Simulation summary

Al₃Ca₃SbSi₂O₁₄ (P321); DFT-r2SCAN; electron–LO-phonon coupling constant αe 3.36; polaron binding energy for electrons 183 meV; m*_pol (electron) 1.1 m_0; Fröhlich coupling constant α for holes 10.7; mean polar LO phonon energy 52 meV